Simulation summary

| crystal | symmetry | system | theory | remark | result |
|---|---|---|---|---|---|
| GePbSnTe3 | Cm, monoclinic | - | HSE06 | - | calculated direct band gap 0.93 eV |
| AlBaCu2Se4 | I222, orthorhombic | - | r2SCAN+rVV10 | - | ε1 at 633 nm 4.8; optical dielectric constant (imaginary part, 633 nm) 1.1 |
| Ca2IrO6Ru | C2/m, monoclinic | neutral vacancy on the O sublattice, 4i site at (0.37, 0, 0.45), O-rich conditions | r²SCAN | - | formation energy 3.4 eV |
| CoRuScZr | F-43m, cubic | lattice fixed to that of ScZrRuIr | PBEsol | - | DOS near EF (about ±0.2 eV) 0.516 states/eV per atom; maximum local spin moment 0.083 μB |
| Hf3Ni12Ta | P4/mmm, tetragonal | - | r²SCAN | - | volume 12 Å³/atom |
| RuAg6Pd2 | Immm | - | optB88-vdW | - | magnetic moment 0.2 Bohr magnetons per atom |
| BiFrO2 | C2/c, monoclinic | - | r2SCAN+rVV10 | - | ΔE_hull 0.0 meV per atom; density ρ 7.78 g/cm3; ΔEf with SOC -1.378 eV per atom |
| La2Pd12Si7 | P-3, trigonal | - | r²SCAN | - | volume 16 Å³/atom |
| ordered In0.4Al0.6P | R3m, rhombohedral | lattice fixed to that of In2Al3As5 | HSE06 | - | calculated energy gap 1.9 eV |
| AlCdCuTe3 | Cm, monoclinic | - | r2SCAN+rVV10 and r2SCAN | - | C11 89.6 GPa; C12 30.4 GPa; C13 37.8 GPa; C22 85.1 GPa; C23 39.7 GPa; C33 80.3 GPa |
| Br6Cs3Hg | Cmc2_1, orthorhombic | - | r2SCAN+rVV10 | - | DOS at the Fermi level (SOC included) 0.04 per eV per atom |
| Ca2SrBr6 | P-62m | - | MACE-MPA-0+D3(BJ) (machine-learned potential) | - | formation enthalpy -2.3 eV per atom |
| Nd2O9Zr3 | P-1, triclinic | - | r²SCAN | - | volume 13 Å³/atom |
| BaMg2Sb2 | P-3m1 | - | r²SCAN | - | relative energy vs. the I4/mmm polymorph -42.82 meV per atom |
| TbHg(111)/Ru(0001) | - | - | r2SCAN+rVV10 | - | interface separation energy 3.14 J/m^2; shortest film–substrate distance 2.69 Å; work function of TbHg minus that of Ru -2.29 eV |
| Ce4CuIn2Pt3 | Amm2, orthorhombic | - | PET-OMat-S (machine-learned potential) | - | bulk modulus K 85 GPa |
| BiMn2Pd12Sb | I4/mmm, tetragonal | ISPIN = 1 | r²SCAN | - | lattice constant a 5.578 Å; cell length c 15.79 Å; density ρ 11.61 g/cm3; mean distance to the closest neighbouring atom 2.703 Å |
| Al2Co3Ge2 | Immm, orthorhombic | (100) plane strained biaxially by +0.5% | LAK | - | DOS near EF (about ±0.2 eV) 0.395 states/eV per atom |
| Al4PdPtY2 | Amm2, orthorhombic | - | r²SCAN | - | avg. Bader vol. (Y) 15.9 Å^3; avg. Bader vol. (Pd) 31.6 Å^3; avg. Bader vol. (Pt) 36.1 Å^3; avg. Bader vol. (Al) 13.2 Å^3 |
| BaB2O4 | R3c | - | r²SCAN | - | bulk-to-shear modulus ratio 4.71; longitudinal elastic wave velocity (vl) 4.31 km s⁻¹; transverse wave speed cT 1.75 km s⁻¹; vm 1.98 km s⁻¹; Debye temperature θD 246 K; κL,min 0.76 W/(m K) |
| ordered Ba0.75Sr0.25Cl2 | I4/mmm, tetragonal | - | r2SCAN+rVV10 | - | Cl quadrupolar coupling constant CQ (absolute value) 1.79 MHz; highest-frequency Cl NQR line 0.898 MHz |
| Te4V5 | I4/m, tetragonal | at p = 6 GPa | BEEF-vdW | - | calculated energy gap 0.0 eV |
| 1T-Se2V | - | - | BEEF-vdW | doubtful: it relaxed to a cell whose proportions differ from the given one's by over 8% | magnetic moment 0.3 Bohr magnetons per atom |
| F6SnTi | Fm-3m, cubic | - | r²SCAN | - | shear elastic modulus 15 GPa; E-modulus 41 GPa |